DFT results

strontium pyrovanadate (space group C2/m), chlorine on the oxygen site (Cl_{O}), 2c site (0, 0, 0.5) / r2SCAN with HSE06 band edges (remark: further charges may be stable) / (0/+) defect level above the top of the valence band: 3.61 eV / (0/+) defect level below the bottom of the conduction band: 1.28 eV
indium titanate (space group Pnma), nitrogen on the oxygen site (N_{O}), 4c site (0.44, 0.25, 0.68) / HSE06 (remark: further charges may be stable) / (-/3+) defect level above the top of the valence band: 1.58 eV / (-/3+) defect level below the bottom of the conduction band: 2.11 eV
columbite-type MgV2O6 (space group Pbcn), interstitial V / r2SCAN with HSE06 band edges (remark: further charges may be stable) / (0/+) defect level above the top of the valence band: 2.52 eV / (0/+) defect level below the bottom of the conduction band: 1.04 eV
natrotantite (Ta4Na2O11), oxygen interstitial (O_{i}) / r2SCAN with HSE06 band edges (remark: further charges may be stable) / (2-/0) defect level above the top of the valence band: 2.32 eV / (2-/0) defect level below the bottom of the conduction band: 2.69 eV
In2Cu2Te3S (space group C2), magnesium on the copper site (Mg_{Cu}) / r2SCAN+rVV10 with HSE06 band edges / (0/+) defect level above the top of the valence band: 0.98 eV / (0/+) defect level below the bottom of the conduction band: 0.01 eV
scandium dioxide (space group C2/m), chlorine on the oxygen site (Cl_{O}), on the 4i (0.4, 0, 0.55) site / r2SCAN with HSE06 band edges / (0/+) defect level above the top of the valence band: 2.73 eV / (0/+) defect level below the bottom of the conduction band: 2.58 eV / (-/0) defect level above the top of the valence band: 2.85 eV / (-/0) defect level below the bottom of the conduction band: 2.47 eV
Sr6CaZrB6O18 (space group R-3), oxygen vacancy defect (Vac_{O}), 18f lattice site located at 0.01, 0.26, 0.19 / r2SCAN with HSE06 band edges / (0/2+) defect level above the top of the valence band: 3.85 eV / (0/2+) defect level below the bottom of the conduction band: 2.23 eV / (-/0) defect level above the top of the valence band: 5.52 eV / (-/0) defect level below the bottom of the conduction band: 0.56 eV
zinc-blende indium phosphide (space group F-43m), phosphorus-selenium pair (P_{In}–Se_{P}) / HSE06 / (+/2+) defect level above the top of the valence band: 0.19 eV / (+/2+) defect level below the bottom of the conduction band: 1.16 eV